Simulation summary

At the DFT (r2SCAN) level, TiTaN (P3m1) shows a plasma frequency along the a axis of 3.1 eV and a c-axis plasma frequency of 3.8 eV.
According to hybrid DFT (HSE06), Mg2ZnBN3 (P6_3/mmc) has a calculated electronic band gap of 2.1 eV.
At the DFT (r2SCAN) level, Sc6RuP2 (P-62m) shows a CIELAB lightness of 68, an a* of 7, a color parameter b* of -3 and a C* of 8.
At the r2SCAN+rVV10 level, BaZrBi (I4/mmm) shows a mass per unit volume of 7.20 g cm⁻³, a decomposition energy (negative if stable) of 177 meV/atom, an energy of cohesion of 4.22 eV/atom and a DOS at the Fermi level of 0.81 per eV per atom.
At the HSE06+D3(BJ) level, TiBrI2 (Ama2) (ε = +3% along [010], all other strain components zero) shows a highest spin moment of any atom of 0.930 μ_B.
According to hybrid DFT (HSE06), K2SCl4 (I4/mmm) has a calculated direct band gap of 3.51 eV and a calculated Eg^SOC of 3.43 eV.
According to r2SCAN+rVV10 shifted to the HSE06 gap, ScNpBr6 (C2/m) has a direct-transition absorption onset at α = 1 × 10⁴ cm⁻¹ of 2.93 eV, a calculated optical absorption onset relative to Eg of 0.19 eV, a direct-transition absorption onset at α = 10 × 10⁴ cm⁻¹ of 3.08 eV, a direct absorption coefficient at 589 nm of 0.00 per μm and a theoretical maximum power conversion efficiency of a 0.5 μm thick solar cell from direct absorption of 5.1 %.
At the DFT (r2SCAN) level, Sc2Se2S (C2/m) (T = 600 K) shows a κL along a in a single 100 nm grain of 1.8 W/(m·K), an intragrain lattice thermal conductivity along b for a grain size of 100 nm of 1.9 W/(m·K) and a grain-interior phonon thermal conductivity parallel to c at 100 nm grain size of 1.5 W/(m·K).
At the r2SCAN+rVV10 level, C14H14Cl2N2O4Pt (C2/c) shows an average Bader volume per N atom of 11.4 Å³, an average Bader volume per H atom of 5.8 Å³, an average Bader volume per Pt atom of 22.2 Å³, an average Bader volume per C atom of 9.4 Å³, an average Bader volume per O atom of 15.7 Å³ and an average Bader volume per Cl atom of 32.4 Å³.
According to r2SCAN+rVV10, SbSeI (P2_1/m) has an electron effective mass m* of 0.27 m_0.
According to MACE-MPA-0 (machine-learned potential), YCoAl5 (P4/mmm) (remark: without LO-TO splitting) has a highest phonon wavenumber at q = 0 (without LO–TO splitting) of 368 1/cm.
According to DFT-PBEsol, Ru3Co4Sn2 (P-3m1) (remark: not the ground state) has a net magnetization of 0.3 Bohr magnetons per atom.
At the DFT-PBEsol level, Ru2NiAl3 (P4/mmm) (+0.8% uniaxial strain parallel to [001]) shows a density of electronic states g(E) within roughly 0.2 eV on either side of the Fermi level of 0.560 states/eV per atom, a strain energy Es of 0.502 meV/atom and a uniaxial stress (+ tensile, − compressive) of 1.998 GPa.
According to r2SCAN+rVV10, non-crystalline SiC0.067N0.056 (2.272 g/cm3) (remark: a learned potential made the glass) has a harmonic lattice specific heat CV at 500 K of 0.855 J g⁻¹ K⁻¹ and a harmonic lattice specific heat CV at 600 K of 0.880 J g⁻¹ K⁻¹.
According to DFT (r2SCAN), Ca4RhAu2 (R-3m) has a DOS at EF with SOC of 0.41 per eV per atom.
At the DFT (r2SCAN) level, TiNb4Mo3 (P4/mmm) shows a heat of formation of -0.1 eV/atom.
At the DFT (r2SCAN) level, Ag2InCl3 (Immm) shows a V/N of 26 Å³/atom.
According to HSE06 with spin–orbit coupling, holes in marcasite-type RuSb2 (Pnnm) has a 600 K Seebeck coefficient when doped to 1e+18 carriers per cubic centimeter of 478 μV/K, a 600 K Seebeck coefficient when doped to 1e+19 carriers per cubic centimeter of 405 μV/K, a 600 K Seebeck coefficient when doped to 1e+20 carriers per cubic centimeter of 237 μV/K and a 600 K Seebeck coefficient when doped to 1e+21 carriers per cubic centimeter of 113 μV/K.
At the strained cells' stresses (r2SCAN) level, Cu2MgSiS4 (Pmn21) shows a longitudinal elastic constant cl (input to AMSET) of 123 GPa.
According to r2SCAN+rVV10, Sr4As2Te (Fd-3m) has a nearest-neighbour Sr–As distance of 3.10 Å and a nearest-neighbour Sr–Te distance of 3.24 Å.
According to DFT (r2SCAN), the (111) surface of NiP (Pbca) (no spin) has an E_vac − EF of 5.1 eV.
According to r2SCAN+rVV10, KHCl2 (I4/mcm) has an electron eff. mass (ab plane) of 0.44 m_0 and an electron effective mass along [001] of 0.43 m_0.
At the r2SCAN with spin–orbit coupling level, monoclinic La2Ti2O7 shows a r²SCAN bandgap including SOC of 3.31 eV. Measurements on it find an optical gap of 4.0 eV.
At the DFT (r2SCAN) level, AgWSbO6 (P-31c) (remark: without LO-TO splitting) shows a highest phonon wavenumber at q = 0 (without LO–TO splitting) of 769 1/cm.